Calculated properties

* tetragonal HfO$_4$Sn in I-4m2: r2SCAN electron mass (in the ab plane) 0.43 m_e, electron mass (along c) 0.50 m_e
* triclinic Li$_8$NbO$_6$ in P-1: r2SCAN mean electron mass 6.90 electron masses